Computed values

cuprite (Cu2O), vacancy–Na complex (V_O–Na_Cu); DFT-HSE06; binding energy (positive if they attract) (Na_Cu(0) + v_O(0) → Na_Cu–v_O(0)): -0.34 eV
Ca3Al2As4 [C2/c, no. 15], As vacancy (V_As), 8f position, fractional coordinates 0.15, 0.09, 0.94, synthesis conditions most favouring the defect; r2SCAN with HSE06 band edges (remark: further charges may be stable); formation energy with Fermi level at valence band top (charge -3): 6.52 eV
Fe3Ni4Ga [I4/mmm, no. 139], (114) face; RPBE; adsorption energy of OH by RPBE: -0.38 eV; adsorption energy of Cl by RPBE: -1.22 eV; adsorption energy of Cl less that of OH by RPBE: -0.836 eV
OsPd8 [I4/mmm, no. 139]; r2SCAN+D3(BJ)-ATM; net magnetic moment: 0.39 μB/atom
NaLiSn2S4 [Fmm2]; DFT-r2SCAN; electrons per atom (filled shells, Sn 5s): 1.5; band centre from the Fermi level (filled shells, Sn 5s): -6.84 eV; electrons per atom (filled shells, Sn 5p): 1.9; electrons per atom (filled shells, S 3p): 4.8; band centre from the Fermi level (filled shells, S 3p): -2.78 eV
valentinite (Sb2O3), Cu interstitial (Cu_i); r2SCAN with HSE06 band edges; transition level above valence band (+3/+2): 0.00 eV; transition level below conduction band (+3/+2): 3.19 eV; transition level above valence band (+2/+1): 0.74 eV; transition level below conduction band (+2/+1): 2.45 eV; transition level above valence band (+1/-1): 2.55 eV; transition level below conduction band (+1/-1): 0.64 eV
C18H6Br2N2O2 [P21/c, no. 14]; r2SCAN+rVV10; field gradient Vzz (O): -17.8 ×10²¹ V/m²; field gradient's asymmetry (O): 0.35; quadrupole coupling size (O): 11.0 MHz; highest NQR line (O): 3.23 MHz; field gradient Vzz (N): -10.1 ×10²¹ V/m²; field gradient's asymmetry (N): 0.39
CaAgGa4 [Cmcm, no. 63]; DFT-r2SCAN; elastic constant (C44): 32.3 GPa; elastic constant (C55): 39.5 GPa; elastic constant (C66): 18.1 GPa
Ba2Pd3PtIn4 [P-4m2, no. 115]; DFT-r2SCAN; states at Fermi level with spin-orbit coupling: 0.54 per eV per atom
L10 PdAg; DFT-r2SCAN; density: 11.12 g/cm³; energy above competing phases: 16 meV/atom; cohesive energy: 3.55 eV/atom; states at Fermi level: 0.37 per eV per atom
RbLiAg2Cl4 [I222, no. 23]; r2SCAN+rVV10; energy above hull: 22 meV/atom; cohesive energy: 3.17 eV/atom; density: 3.83 g/cm³
CsYbGaTe3 [Cmcm]; r2SCAN+rVV10; formation energy: -1.18 eV/atom
CuZnS2O8 [C2/m, no. 12], (001) in-plane biaxial strain of +0.75%; DFT-PBEsol; density of states within about 0.4 eV of the Fermi level: 0.190 states/eV per atom; spin polarisation near the Fermi level: -69.85 %; largest spin moment on one atom: 0.640 μB; energy relative to the unstrained cell: 0.626 meV/atom; mean in-plane stress, positive in tension: 1.203 GPa
Mg2Pd3Sb [P-3m1]; PBEsol+SOC; calculated band gap: 0.00 eV
MnRhPo [F-43m, no. 216]; DFT-r2SCAN; volume: 20.9 Å³/atom
NiAu [P4/nmm, no. 129]; DFT-r2SCAN; plasma frequency: 4.78 eV; rms Fermi velocity: 4.37 ×10⁵ m/s; resistivity times mean free path: 11.7 ×10⁻¹⁶ Ω m²; lowest plasma frequency: 4.74 eV; highest plasma frequency: 4.85 eV; resistivity times mean free path along best axis: 10.8 ×10⁻¹⁶ Ω m²